DFT results

Within r2SCAN+rVV10, Au3 Ta1 Te4 (space group P$\bar{4}$3m) is found to have a cell volume of 239.7 Å³, a number of atoms in the cell of 8 and a volume per atom of 29.96 Å³.

Within HSE, Au1 Cu1 Sb2 Se4 (space group I$\bar{4}$) is found to have a unit cell volume of 459.4 Å³ and a number of formula units Z of 2.

Cu1 In3 La1 (space group I4mm) was studied in r2SCAN+SOC, where its conventional cell volume equals 239.0 Å³ and its number of atoms in the cell equals 10.

La2YSc3O9 (space group P-3m1) was studied in MACE-MPA-0 (machine-learned potential), where its cell volume (Z = 1) equals 203.2 Å³.

Ba1 Ca1 Te2 (space group R$\bar{3}$m) was studied in r2SCAN+rVV10, where its volume of the unit cell (hexagonal axes) equals 447.5 Å³, its number of formula units Z equals 3 and its volume per atom equals 37.29 Å³.

Within HSEsol, Ag1 Ba1 Sn1 (space group P4/nmm) is found to have a unit cell volume (6 atoms) of 183.6 Å³.

Within r²SCAN, Sr2Ag4Ga2SnSi (space group C2) is found to have a cell volume V of 448.2 Å³ and a number of atoms in the cell of 20.

HfPdAg (space group I4mm) was studied in vdW-DF2, where its unit cell volume equals 116.1 Å³ and its number of formula units Z equals 2.

Cu1 Sc1 Sn1 (space group P6$_{3}$mc) was studied in r²SCAN, where its cell volume V equals 114.4 Å³, its number of formula units Z equals 2 and its volume per atom equals 19.07 Å³.

Ga3 In1 Sb4 (space group Pmm2) was studied in PET-OMAD-S (machine-learned potential), where its cell volume equals 239.7 Å³, its number of formula units Z equals 1 and its volume per atom equals 29.96 Å³.

Within GGA-PBEsol, rutile vanadium dioxide (space group P4$_{2}$/mnm) is found to have a volume of the unit cell of 58.40 Å³ and a number of formula units Z of 2.

Ag1 Cl6 Cs2 Ir1 (space group Fm$\bar{3}$m) was studied in r²SCAN, where its unit cell volume equals 1065 Å³ and its number of formula units Z equals 4.

GaAlP2 (space group Pmc21) was studied in PET-OMAD-S (machine-learned potential), where its unit-cell volume (8 atoms) equals 162.4 Å³ and its volume per atom equals 20.30 Å³.

Ge5 Si1 Zr6 (space group C2) was studied in r²SCAN, where its volume of the conventional unit cell equals 445.2 Å³, its number of formula units Z equals 2 and its volume per atom equals 18.55 Å³.

Within GGA-PBE, cubic perovskite cesium strontium fluoride is found to have a cell volume V (5 atoms) of 113.4 Å³.

Gd6C2O5 (space group C2/m) was studied in GGA-PBE, where its volume of the conventional unit cell (Z = 2) equals 434.2 Å³ and its volume per atom equals 16.70 Å³.

Within AM05, beta-copper(I) bromide is found to have a unit-cell volume of 90.57 Å³, a number of formula units Z of 2 and a volume per atom of 22.64 Å³.

HfZrO4 (space group P21) was studied in GGA-PBEsol, where its cell volume V (12 atoms) equals 137.3 Å³.

Ta2NbSi6 (space group C222) was studied in PET-OMat-S (machine-learned potential), where its volume of the conventional unit cell (18 atoms) equals 265.1 Å³.

Hg2 Mn1 O6 Te1 (space group R$\bar{3}$) was studied in r2SCAN+U, where its cell volume V (hexagonal axes) equals 374.4 Å³ and its number of atoms in the cell equals 30.

FeNi2Pt8 (space group C2/m) was studied in r²SCAN, where its conventional cell volume (Z = 2) equals 315.7 Å³ and its volume per atom equals 14.35 Å³.

Within r2SCAN+rVV10, Cd1 Ga1 S1 Sb1 (space group R3m) is found to have a unit cell volume (hexagonal axes) of 321.2 Å³ and a number of atoms in the cell of 12.

Co4 Ni1 Pt3 (space group Pm) was studied in MACE-MPA-0 (machine-learned potential), where its cell volume V equals 104.1 Å³ and its number of atoms in the cell equals 8.

Within DFT-LDA, Ga3 La1 Pd1 (space group I$\bar{4}$m2) is found to have a cell volume V (10 atoms) of 187.1 Å³ and a volume per atom of 18.71 Å³.

Fe1 Mn1 (space group P4/mmm) was studied in MEAM (force field), where its unit-cell volume (2 atoms) equals 24.16 Å³.

Within r²SCAN, Ga2 Hf2 Pt1 (space group P4/mbm) is found to have a unit cell volume of 173.4 Å³ and a number of atoms in the cell of 10.

Within r²SCAN, Al1 As3 Mn3 (space group Cm) is found to have a unit-cell volume (Z = 2) of 302.5 Å³.

Within r²SCAN, Cu$_{2}$ZnSnSe$_{4}$ (CZTSe) (space group I$\bar{4}$2m) is found to have a volume of the conventional unit cell of 369.6 Å³ and a number of formula units Z of 2.

Within r2SCAN+rVV10, triclinic IrTe2 (space group P-1) is found to have a cell volume (Z = 5) of 365.1 Å³.

Within r²SCAN, C3 Ti4 (space group Cmmm) is found to have a cell volume V (Z = 2) of 161.1 Å³.

Within rVV10, Ge2 I6 Mg1 (space group C2/m) is found to have a unit cell volume (Z = 2) of 650.1 Å³.

Ge1 O6 Y2 Zn1 (space group Ibca) was studied in r²SCAN, where its unit-cell volume equals 1966 Å³, its number of atoms in the cell equals 160 and its volume per atom equals 12.29 Å³.